When CuCdCr4O8 in I-4m2 is calculated with r2SCAN+U, the formation energy relative to the convex hull is 22 meV atom⁻¹ and the volumetric mass density is 5.62 g cm⁻³.
When D024 TiPd3 in P63/mmc is calculated with r²SCAN, the ρ(300 K) is 36 μΩ·cm.
We ran r2SCAN + SOC on conduction electrons in Ag1 Ga1 S3 Zn1 in #8 and found that its Seebeck coefficient at 300 K and a carrier concentration of 1e+18 cm⁻³ is -285 uV/K, its Seebeck coefficient at 300 K and a carrier concentration of 1e+19 cm⁻³ is -115 uV/K and its Seebeck coefficient at 300 K and a carrier concentration of 1e+20 cm⁻³ is -32 uV/K.
We ran r2SCAN+rVV10 on Bi2 Mg5 Sb8 in #98 (temperature: 300) and found that its r2SCAN Boltzmann-transport lattice thermal conductivity κ_l along the best-conducting direction at 300 K is 1.80 W/(m K), its mean κ_lat at 300 K with no phonon–isotope scattering (r2SCAN phonon BTE) is 1.65 W/(m K), its Γ_4ph/Γ_total of heat-carrying phonons at 300 K (r2SCAN, BTE) is 9.5 %, its MFP below which phonons contribute 50% of κ_lat at 300 K (r²SCAN, BTE) is 58.8 nm, its aa component of the lattice thermal conductivity tensor at 300 K (BTE with r2SCAN force constants) is 1.55 W/(m K) and its κ_lat,b (300 K, BTE, r2SCAN) is 1.55 W/(m K).
We ran r²SCAN on Ba3GaAlGe2 in Imm2 and found that its reflectance (λ = 450 nm) is 45 %, its reflectance (λ = 550 nm) is 42 %, its reflectance (λ = 633 nm) is 43 % and its reflectance (λ = 650 nm) is 43 %.
We ran r2SCAN with HSE06 band edges on F substituting for O in RbOH·H2O in #36 (Wyckoff 4a (0, 0.16, 0.49), at the chemical potential limit that most favors the defect) and found that its ΔE_f(q = +1) with the Fermi energy at the VBM is -2.72 eV and its ΔE_f(q = -1) with the Fermi energy at the VBM is 5.26 eV.
We ran r2SCAN+rVV10 on Br8 Hg3 Tl2 in #12 and found that its nearest-neighbour Hg–Br distance is 2.46 Å and its nearest-neighbour Tl–Br distance is 3.29 Å.
When Al2 La2 Se1 in #166 is calculated with r2SCAN+rVV10, the per-atom electron population of the occupied La(5d) states is 2.1, the centre of gravity of the occupied La 5d states with respect to the Fermi energy is -2.31 eV, the per-atom electron population of the occupied La(4f) states is 0.1, the centre of gravity of the occupied La 4f states with respect to the Fermi energy is -2.04 eV, the per-atom electron population of the occupied Al(3p) states is 2.3 and the centre of gravity of the occupied Al 3p states with respect to the Fermi energy is -2.15 eV.
When Mg1 Te3 Zn2 in #44 is calculated with r²SCAN, the lowest optical phonon frequency at Γ (imaginary shown as negative) is 54.46 cm-1.
When Ca2 Pu1 Sr1 Te4 in #10 is calculated with r2SCAN+rVV10, the per-atom electron population of the occupied Pu(6d) states is 1.9, the per-atom electron population of the occupied Pu(5f) states is 5.8, the centre of gravity of the occupied Pu 5f states with respect to the Fermi energy is -0.68 eV, the per-atom electron population of the occupied Te(5s) states is 1.7, the centre of gravity of the occupied Te 5s states with respect to the Fermi energy is -12.00 eV and the per-atom electron population of the occupied Te(5p) states is 5.1.
When melt-quenched amorphous (SnO2)0.699(In2O3)0.093(SiO2)0.109(WO3)0.098 is calculated with r2SCAN+rVV10 (remark: a learned potential made the glass), the specific mass is 6.33 g cm⁻³.
We ran r²SCAN on Al4 In1 Pt3 Y2 in #115 and found that its C11 is 150 GPa, its C12 is 102 GPa, its C13 is 105 GPa, its C33 is 173 GPa, its C44 is 44.2 GPa and its C66 is 34.5 GPa.
We ran PBEsol on Pd4 Se1 in #114 (-1% equibiaxial strain in (001)) and found that its density of states N(E) averaged over approximately E_F ± 0.2 eV is 0.449 states/eV per atom, its E_strain is 1.468 meV atom⁻¹ and its mean in-plane normal stress in the tension-positive convention is -1.476 GPa.
We ran r²SCAN on Sm3MnAlS7 in P63 and found that its V/N is 22 Å^3/atom.
We ran r²SCAN on In2 Mn1 S6 Ti2 in #12 and found that its density of states at the Fermi level is 0.074 per eV per atom.
We ran r²SCAN on Cr5MnRh6 in Cmmm and found that its enthalpy of formation is -0.2 eV atom⁻¹.
We ran r2SCAN+rVV10 shifted to the HSE06 gap on C2H8Li2N10O3 in P-1 and found that its direct absorption onset at α = 1 μm⁻¹ is 5.25 eV, its computed onset energy in excess of the band gap E_g is 0.05 eV, its direct absorption onset at α = 10 μm⁻¹ is 5.46 eV, its 589 nm absorption coefficient due to k-conserving transitions is 0.00 per μm and its ideal PCE at 0.5 μm absorber thickness (direct transitions only) is 0.0 %.
When Al1 Cu2 Fe1 O4 in #164 (+3% equibiaxial strain in (10-10)) is calculated with WC, the total magnetic moment per atom is 0.1 μB/atom.
We ran r²SCAN on Ga4NbO8 in C2/m (remark: without LO-TO splitting) and found that its highest-frequency Γ mode without LO–TO splitting is 804 cm-1.
When C substituting for O in Al3 N1 O3 in #166 is calculated with r2SCAN with HSE06 band edges (remark: further charges may be stable), the number of singly occupied orbitals in the +4 charge state is 0.00, the number of singly occupied orbitals in the +3 charge state is 1, the number of singly occupied orbitals in the +2 charge state is 0.00, the number of singly occupied orbitals in the +1 charge state is 1, the number of singly occupied orbitals in the 0 charge state is 0.00 and the number of singly occupied orbitals in the -1 charge state is 1.
We ran HSE06 on a P–vacancy defect pair (P_N–V_Ga) in wurtzite gallium nitride in #186 (remark: P_N–v_Ga(0) can rearrange into a lower defect; P_N–v_Ga can rearrange into a lower defect) and found that its binding energy (P_N (q = 0) + V_Ga (q = 0) → (P_N–V_Ga) (q = 0), > 0 is attractive) is 2.31 eV.
We ran PBEsol on Pb5 Se6 Sn1 in #162 and found that its V/N is 28 Å^3/atom.
When a F interstitial defect in melt-quenched amorphous O60Al40 (mean across sites) is calculated with r²SCAN (remark: the same calculation in HSE06 failed its lab check; a learned potential made the glass), the acceptor level (0/1-) above E_v is 0.17 eV.
We ran r²SCAN on Zr2VAg in P4/mmm and found that its partial DOS of Zr 4d states at E_F per eV and Zr atom is 0.91, its partial DOS of V 3d states at E_F per eV and V atom is 0.58 and its partial DOS of Ag 4d states at E_F per eV and Ag atom is 0.075.
We ran PBEsol on C1 Ti1 Zr1 in #74 and found that its computed electronic band gap is 0.0 eV.
We ran r2SCAN+rVV10 on C32H34N4O6 in #2 and found that its mean Bader charge on carbon atoms is 0.26 e, its mean Bader charge on hydrogen atoms is 0.09 e, its mean Bader charge on oxygen atoms is -1.21 e and its mean Bader charge on nitrogen atoms is -1.07 e.
We ran r2SCAN+rVV10 on Ba2 Cu2 Rh1 in #166 and found that its density of states at the Fermi level is 0.72 per eV per atom.
When Br4 H1 Pd1 in #15 is calculated with r2SCAN+rVV10, the mean Bader charge on palladium atoms is 0.67 e, the mean Bader charge on hydrogen atoms is 0.28 e and the mean Bader charge on bromine atoms is -0.24 e.
When N4 Y1 Zr3 in #221 is calculated with r²SCAN, the modulus of rigidity is 161 GPa, the Young's modulus (Y) is 395 GPa, the Poisson's ratio σ is 0.22, the volumetric mass density is 6.90 g cm⁻³, the inverse volume compressibility is 238 GPa and the universal anisotropy index (5G_V/G_R + K_V/K_R − 6) is 0.12.
We ran rev-vdW-DF2 on TiSn2Pt2Te10 in P3m1 and found that its enthalpy of formation is -0.3 eV atom⁻¹.
When the (11-20) surface of NiTe in R3m (15.5 Å film) is calculated with PBEsol, the density of states N(E) averaged over approximately E_F ± 0.2 eV is 0.553 states/eV per atom.
When Ge4 La2 Rh3 Ti1 in #115 is calculated with r²SCAN, the volumetric mass density is 8.01 g cm⁻³.